A15 W3Si
functional: r²SCAN
dNN(W–W): 2.46 angstrom
shortest W–Si distance: 2.75 angstrom

hexagonal Ti4AlPN2 (P-6m2)
functional: r²SCAN
shortest Ti–N distance: 2.09 angstrom
shortest Ti–P distance: 2.47 angstrom
shortest Ti–Al distance: 2.84 angstrom